Calculated properties

According to r2SCAN meta-GGA, LiSc6HfTa2C6Cl6 (C2/m) has a conventional cell volume (44 atoms) of 676.7 Å³ and a volume per atom of 15.38 Å³.